Calculated properties

formula & symmetry & case & method & result \\
\hline
Lu2MgCd3 & Pmm2 & - & r2SCAN+rVV10, from the optical spectrum & plasma energy of the free electrons 5.47 eV \\
ordered Sr$_{0.5}$Ca$_{0.5}$Tl$_7$ & P$\bar{6}$m2 & - & PBEsol, quasi-harmonic to first order & mean linear thermal expansion at 300 K by PBEsol 29.8 10⁻⁶/K; mean Grüneisen parameter at 300 K by PBEsol 2.14; thermal pressure coefficient at 300 K by PBEsol 3.11 MPa/K \\
Cl$_2$NbS$_2$ & C2/m & - & r2SCAN+rVV10 & lowest optical vibration at Γ 95 cm⁻¹; highest vibration at Γ, with the longitudinal shift 599 cm⁻¹ \\
LiScTl & P6$_3$/mmc & - & r²SCAN & bulk modulus 55 GPa \\
SrGe3 & P63/mmc & - & r²SCAN & energy of formation -0.30 eV per atom \\
Te$_2$W & - & 2D form, +3% in-plane biaxial strain & PBEsol & energy relative to the unstrained cell 20.62 meV/atom; mean in-plane stress, positive in tension 2.994 N/m \\
Li$_2$RuSi & P4$_2$/mmc & - & r²SCAN & density 4.90 g/cm³; cohesive energy 3.87 eV/atom; states at Fermi level 0.344 per eV per atom \\
beta-CuPd & - & (001) biaxial strain, ε = -1.2% & MEAM (force field) & energy relative to the unstrained cell 0.370 meV/atom; mean in-plane stress, positive in tension -0.347 GPa \\
tetragonal FeTe & P4/nmm & sheet, 1 layer & PBE+D3(BJ) & cleavage energy 0.59 J/m² \\
CuInNiTi & F$\bar{4}$3m & - & r²SCAN & density 8.23 g/cm³; cohesive energy 4.19 eV/atom; states at Fermi level 0.46 per eV per atom \\
B$_2$Li$_3$O$_6$Sc & P$\bar{3}$ & - & r²SCAN & net moment 0.00 μB per atom \\
Cd$_2$Na$_6$S$_5$ & Imm2 & - & r²SCAN & density 2.68 g/cm³; energy above competing phases 38 meV/atom; cohesive energy 2.91 eV/atom \\
Cs$_2$GdH$_6$K & Fm$\bar{3}$m & - & PBE & density 3.34 g/cm³; energy above competing phases 83 meV/atom; cohesive energy 2.22 eV/atom \\
ordered K$_{0.5}$Li$_{0.5}$TaO$_3$ & Cmmm & - & SevenNet-l3i5 (machine-learned potential) & lowest optical phonon at the zone centre (negative if imaginary) -210.1 cm⁻¹ \\
Li$_3$Sb & Fm$\bar{3}$m & uniaxial strain ∥ [110]: +0.8% & PBEsol & bulk modulus 33 GPa \\
As$_3$Ga$_2$S$_3$Zr$_4$ & Cmm2 & - & PBE & density 6.24 g/cm³; energy above competing phases 35 meV/atom; cohesive energy 5.12 eV/atom; states at Fermi level 0.20 per eV per atom \\